InAsO$_{4}$·H$_{2}$O (space group P-1) | DFT-r2SCAN | elastic constant C$_{44}$ 25.7 GPa | elastic constant C$_{55}$ 23.0 GPa | elastic constant C$_{66}$ 46.9 GPa | elastic constant C$_{14}$ -1.8 GPa | elastic constant C$_{15}$ -2.7 GPa | elastic constant C$_{16}$ -7.0 GPa
TlBi$_{2}$ (space group P6/mmm) | isotropic Eliashberg theory in PBEsol | T$_{c}$ (isotropic Migdal–Eliashberg) 4.5 K [experiment: superconducting temperature 6.4 K]